Computed values

AgSr2Zn [Amm2] | PET-OMAD-S (machine-learned potential) | softest optical mode frequency at q = 0 (negative if unstable): 85.49 cm-1
O4PRu [Cmcm] | DFT-r2SCAN | ratio of bulk to shear moduli (K/G): 2.17 | compressional wave velocity: 6.64 km/s | shear-wave speed c_s: 3.55 km/s | Debye-averaged speed of sound: 3.96 km/s | T_D: 532 K | minimum lattice thermal conductivity: 1.6 W m⁻¹ K⁻¹
Ba4Pd2Bi5 [P2/m] | r2SCAN+rVV10 | L* value: 73 | colour parameter a*: 1 | CIE 1976 b* coordinate: -2 | C*: 2
Zn3Zr4 [I4/mmm] | DFT-r2SCAN | DOS at E_F: 0.74 per eV per atom
MgO3V [Cmcm], (100) in-plane biaxial strain of +2.4% | DFT-PBEsol | maximum local spin moment: 0.698 Bohr magnetons | energy difference ΔE with respect to the unstrained lattice: 12.44 meV per atom | average in-plane normal stress (+ tensile, − compressive): 5.928 GPa
IrPd3Y4 [Pmm2] | DFT-r2SCAN | interband ε_2 at 3 eV: 12 | interband ε_2 at 5 eV: 6.7
In4P6N12S [Cm], holes | HSE06 with spin–orbit coupling | Seebeck coefficient (1e+18 cm⁻³ doping, 300 K): 621 μV K⁻¹ | Seebeck coefficient (1e+19 cm⁻³ doping, 300 K): 423 μV K⁻¹ | Seebeck coefficient (1e+20 cm⁻³ doping, 300 K): 233 μV K⁻¹ | Seebeck coefficient (1e+21 cm⁻³ doping, 300 K): 76 μV K⁻¹
As2CaPd2Sr [P-3m1] | DFT-r2SCAN | mean Bader atomic volume of strontium: 19.1 Å³ | mean Bader atomic volume of calcium: 14.0 Å³ | mean Bader atomic volume of palladium: 24.3 Å³ | mean Bader atomic volume of arsenic: 26.9 Å³
AlF6InMg [P312] | DFT-r2SCAN | magnesium phonon band centre: 348 cm-1 | indium phonon band centre: 51 cm-1 | aluminum phonon band centre: 455 cm-1 | fluorine phonon band centre: 313 cm-1
rhombohedral FOSm, terbium substituting for samarium (Tb_Sm), at the chemical potential limit most favorable to the defect | r2SCAN with HSE06 band edges (remark: further charges may be stable) | ΔE_f(q = 0) with the Fermi energy at the VBM: 0.02 eV
BCsSe3 [P21/c] | r2SCAN+rVV10 | mean net atomic charge of Cs from Bader analysis: 0.81 e | mean net atomic charge of B from Bader analysis: 0.84 e | mean net atomic charge of Se from Bader analysis: -0.55 e
Ca3SSe2 [P-3m1], at 2 GPa | DFT-r2SCAN | change in cell volume: -3.326 %